DFT results

Crystal  Space group  System  Method  Result
Mg6Ti2NbPb3  C2/m  -  MACE-MPA-0 (machine-learned potential)  lowest zone-center optical phonon frequency (negative if imaginary) 58.27 cm^-1
Ba$_3$FeSbO$_7$  I4mm  -  r²SCAN+U  total magnetic moment per atom 0.00 μ_B/atom
CaCo2C2  I4/mmm  -  DFT-HSE06  calculated E$_{gap}$ 0.00 eV
BaSr$_2$Ag$_2$  P2$_1$/m  -  DFT-r2SCAN  plasma frequency 2.66 eV; Fermi velocity v$_F$ (rms) 3.83 ×10⁵ m/s; interconnect figure of merit ρλ 28.9 ×10⁻¹⁶ Ω m²; lowest plasma frequency ω$_p$ 2.35 eV; highest plasma frequency ω$_p$ in any direction 3.00 eV; product of bulk resistivity and mean free path (ρ$_{0λ}$) along the optimal axis 23.1 ×10⁻¹⁶ Ω m²
yttrium trifluoride  P6$_3$/m  absolute temperature 600 K  DFT-r2SCAN  cutoff frequency for 50% of the phonon heat transport 71 cm^-1; cutoff frequency for 90% of the phonon heat transport 200 cm^-1
thallium lead iodide  Cmcm  mobile electrons  r²SCAN+SOC  maximum power factor divided by relaxation time at 300 K with a Seebeck coefficient magnitude of at least 100 μV/K 2.4 ×10¹⁰ W/(m K² s); maximum power factor divided by relaxation time at 600 K with a Seebeck coefficient magnitude of at least 100 μV/K 6.5 ×10¹⁰ W/(m K² s); maximum power factor divided by relaxation time at 900 K with a Seebeck coefficient magnitude of at least 100 μV/K 18 ×10¹⁰ W/(m K² s)
Y$_3$CuSiS$_7$  P6$_3$  -  DFT-r2SCAN  square of the largest thickness-shear coupling factor k 15.6 %; maximum e$_{31}$,f of a clamped film 1.32 C/m²; maximum energy harvesting figure of merit 10.0 GPa
EuPd$_3$  Pm-3m  -  DFT-r2SCAN  electric field gradient V$_{zz}$ at Pd -10.8 ×10²¹ V/m²; η$_Q$(Pd) 0.00; Pd quadrupolar coupling constant C$_Q$ (absolute value) 172 MHz; highest ν$_{NQR}$(Pd) 51.6 MHz